Computed values

Calculations on cubic Al2CuLi [Fm-3m, cubic] with DFT-LDA yield a cell volume V (Z = 4) of 208.5 Å³ and a volume per atom of 13.03 Å³.

With optB86b-vdW, we obtain for B19 PtTi [Pmma, orthorhombic] a cell volume V (Z = 2) of 61.50 Å³.

Calculations on triclinic WCuO4 with r2SCAN meta-GGA yield a cell volume V (Z = 2) of 133.6 Å³.

Calculations on CsLaTe2 [P63/mmc] with r2SCAN meta-GGA yield a cell volume V of 350.6 Å³ and a number of atoms in the cell of 8.

With PBE+D3(BJ), we obtain for WMoAs2I2 [Pm] a cell volume V of 268.9 Å³ and a number of formula units Z of 2.

With GGA-PBEsol, we obtain for orthorhombic AlMn2WB4 [Pmmm, orthorhombic] a cell volume V (Z = 1) of 72.43 Å³ and a volume per atom of 9.054 Å³.

Calculations on trigonal ZnSiN2 [P3m1, trigonal] with r2SCAN+D3(BJ) yield a cell volume V (Z = 1) of 41.45 Å³.

Calculations on AgGa4Al [C2/c] with r2SCAN meta-GGA yield a cell volume V (Z = 4) of 427.7 Å³ and a volume per atom of 17.82 Å³.